First-principles data

compound; symmetry; functional; result
RbCoVO4; P63; r2SCAN+U; magnetic moment 0.0 Bohr magnetons per atom
Al2CuRu; P4/mmm; PBEsol; bulk elastic modulus 172 GPa
SnFe8; R-3; r²SCAN; "ρ 8.27 g/cm^3; energy relative to competing phases 24 meV atom⁻¹; energy of cohesion 4.49 eV per atom; density of states at the Fermi level 0.51 per eV per atom"
AlTh2; I4/mcm; PBEsol; electrical resistivity of a square nanowire 8 nm wide at room temperature 34.3 μΩ cm